1. Al$_3$InP$_2$SbAs (space group Cm, #8): PET-MAD-S 1.6 (machine-learned potential) conventional cell volume 390.3 Å³, number of formula units Z 2
2. BaSbS$_3$ (space group P2$_1$/c, #14): r2SCAN+rVV10 conventional cell volume (Z = 4) 543.6 Å³
3. WNbTiHfN$_4$ (space group P2/m, #10): DFT (PBE) conventional cell volume 85.40 Å³, number of atoms in the cell 8, volume per atom 10.68 Å³
4. Lu$_2$Cs$_3$Cl$_9$ (space group P-3m1, #164): DFT (PBE) conventional cell volume (14 atoms) 475.3 Å³
5. tetragonal TiBaO$_3$: vdW-DF-C09 conventional cell volume (5 atoms) 63.74 Å³
6. tetragonal BaSrIn2Se5 (space group #140): r2SCAN meta-GGA conventional cell volume 1124 Å³, number of atoms in the cell 36
7. Mg2AsPSe6 (space group R3): DFT-LDA conventional cell volume (hexagonal axes, 30 atoms) 687.3 Å³
8. Fe$_2$CuSr$_3$O$_6$ (space group P4/mmm, #123): PET-OMat-S (machine-learned potential) conventional cell volume (Z = 1) 168.8 Å³
9. Sn$_3$Ti$_2$O$_{10}$ (space group Cmmm, #65): rigid-ion Morse (force field) conventional cell volume (Z = 4) 680.7 Å³, volume per atom 11.35 Å³
10. Ga$_3$In$_5$Sb$_8$ (space group C2/m, #12): HSE06 hybrid DFT conventional cell volume 841.6 Å³, number of formula units Z 2
11. Co$_9$Sc$_2$Ca (space group R-3m, #166): r2SCAN meta-GGA conventional cell volume (hexagonal axes) 494.6 Å³, number of formula units Z 3
12. Co$_2$Se$_2$BrCl (space group Pmm2, #25): r2SCAN+rVV10 conventional cell volume 119.4 Å³, number of formula units Z 1, volume per atom 19.90 Å³
13. α-GeTe: PET-OMAD-S (machine-learned potential) conventional cell volume (hexagonal axes) 156.6 Å³, number of atoms in the cell 6, volume per atom 26.11 Å³
14. AlScN$_2$ (space group R-3m, #166): DFT-LDA conventional cell volume (hexagonal axes) 114.5 Å³, number of formula units Z 3
15. Mn$_5$Si$_2$B (space group I4/mcm, #140): r2SCAN meta-GGA conventional cell volume (32 atoms) 367.7 Å³
16. PbO$_2$ (space group I4/m, #87): r2SCAN+rVV10 conventional cell volume 418.6 Å³, number of formula units Z 8, volume per atom 17.44 Å³
17. AgSnP14 (space group Pnma): r2SCAN meta-GGA conventional cell volume (64 atoms) 1405 Å³, volume per atom 21.95 Å³
18. Ti$_2$ZrPb$_3$O$_9$ (space group Cmmm, #65): SevenNet-0 (machine-learned potential) conventional cell volume 402.3 Å³, number of formula units Z 2
19. ordered Zr$_{0.5}$Ti$_{0.5}$Cu (space group Cm, #8): MACE-MPA-0 (machine-learned potential) conventional cell volume 385.9 Å³, number of atoms in the cell 24
20. La6Pt2C (space group P21/c): r2SCAN meta-GGA conventional cell volume 523.1 Å³, number of formula units Z 2
21. Zn$_4$HgS$_4$Te (space group R3m, #160): r2SCAN meta-GGA conventional cell volume (hexagonal axes) 675.2 Å³, number of formula units Z 3, volume per atom 22.51 Å³
22. SnHfSr$_2$O$_6$ (space group P4/m, #83): RPBE conventional cell volume (Z = 1) 142.3 Å³
23. FeB2O4 (space group C2): r2SCAN+U conventional cell volume (14 atoms) 119.7 Å³
24. VHfSe$_4$ (space group P2/m, #10): rVV10 conventional cell volume 139.5 Å³, number of formula units Z 1